Computed values

Calculations on Cu₃S₃Tl (space group Pm3̄n, No. 223) with r2SCAN meta-GGA yield an orbital-resolved DOS at E_F for Tl 6s (eV⁻¹ per Tl atom) of 0.020, an orbital-resolved DOS at E_F for Tl 6p (eV⁻¹ per Tl atom) of 0.028, an orbital-resolved DOS at E_F for Cu 3d (eV⁻¹ per Cu atom) of 0.62 and an orbital-resolved DOS at E_F for S 3p (eV⁻¹ per S atom) of 0.78.
Calculations on Al₃CuRh₄ (space group Pmmm, No. 47) with r2SCAN meta-GGA yield an unscreened intraband plasma energy of 4.26 eV, a lowest of the three principal unscreened plasma energies of 4.09 eV, a lowest plasmon energy ħω_pl of 19.81 eV, a −Re(ε)/Im(ε) at a wavelength of 633 nm of 0.02, an opaque-surface solar absorptance α_sol of 43 % and a luminous transmittance of a 10 nm thick film of 24 %.